Calculated properties

Calculations on n-type conduction in In2F3 (space group C2/m) with r2SCAN with spin–orbit coupling yield a Seebeck coefficient at 900 K (doping 1e+18 per cm³) of -592 μV/K, a Seebeck coefficient at 900 K (doping 1e+19 per cm³) of -396 μV/K, a Seebeck coefficient at 900 K (doping 1e+20 per cm³) of -209 μV/K and a Seebeck coefficient at 900 K (doping 1e+21 per cm³) of -69 μV/K.
With r2SCAN with spin–orbit coupling, we obtain for n-type conduction in Sr3Ge2B6O16 (space group P-1) a Seebeck coefficient at 900 K (doping 1e+18 per cm³) of -577 μV/K, a Seebeck coefficient at 900 K (doping 1e+19 per cm³) of -379 μV/K, a Seebeck coefficient at 900 K (doping 1e+20 per cm³) of -192 μV/K and a Seebeck coefficient at 900 K (doping 1e+21 per cm³) of -51 μV/K.
With r2SCAN with spin–orbit coupling, we obtain for hole-type charge carriers in langasite-type Ca3Al3NbSi2O14 (remark: The holes are so heavy that they may hop rather than move in bands, which the calculation assumes) a Seebeck coefficient at 900 K (doping 1e+18 per cm³) of 854 μV/K, a Seebeck coefficient at 900 K (doping 1e+19 per cm³) of 656 μV/K, a Seebeck coefficient at 900 K (doping 1e+20 per cm³) of 457 μV/K and a Seebeck coefficient at 900 K (doping 1e+21 per cm³) of 259 μV/K.
With HSE06 with spin–orbit coupling, we obtain for n-type conduction in Sr2Sc2O5 (space group P4/mmm) a Seebeck coefficient at 900 K (doping 1e+18 per cm³) of -603 μV/K, a Seebeck coefficient at 900 K (doping 1e+19 per cm³) of -406 μV/K, a Seebeck coefficient at 900 K (doping 1e+20 per cm³) of -215 μV/K and a Seebeck coefficient at 900 K (doping 1e+21 per cm³) of -70 μV/K.
With HSE06 with spin–orbit coupling, we obtain for n-type conduction in Cd(BH4)2 (space group P4_2nm) a Seebeck coefficient at 900 K (doping 1e+18 per cm³) of -550 μV/K, a Seebeck coefficient at 900 K (doping 1e+19 per cm³) of -354 μV/K and a Seebeck coefficient at 900 K (doping 1e+20 per cm³) of -180 μV/K.
With r2SCAN with spin–orbit coupling, we obtain for hole-type charge carriers in BaCaMgSbP (space group Cmc2_1) (remark: The undoped crystal's own electrons and holes change the coefficient by 10 μV/K or more up to 10¹⁸ per cm³ at 900 K, and the second set's often at heavier doping and lower temperature too. Those values hang on the gap, and on giving electrons and holes the same relaxation time. r2SCAN usually makes a gap too narrow. HSE06 gives these bands a gap of 1.19 eV) a Seebeck coefficient at 900 K (doping 1e+18 per cm³) of 559 μV/K, a Seebeck coefficient at 900 K (doping 1e+19 per cm³) of 452 μV/K, a Seebeck coefficient at 900 K (doping 1e+20 per cm³) of 260 μV/K and a Seebeck coefficient at 900 K (doping 1e+21 per cm³) of 106 μV/K.
Calculations on hole-type charge carriers in skippenite (Bi2TeSe2) (space group R-3m) with HSE06 with spin–orbit coupling yield a Seebeck coefficient at 900 K (doping 1e+20 per cm³) of 274 μV/K and a Seebeck coefficient at 900 K (doping 1e+21 per cm³) of 156 μV/K.
With HSE06 with spin–orbit coupling, we obtain for holes in Na4OI2 (space group I4/mmm) a Seebeck coefficient at 900 K (doping 1e+18 per cm³) of 854 μV/K, a Seebeck coefficient at 900 K (doping 1e+19 per cm³) of 656 μV/K, a Seebeck coefficient at 900 K (doping 1e+20 per cm³) of 458 μV/K and a Seebeck coefficient at 900 K (doping 1e+21 per cm³) of 263 μV/K.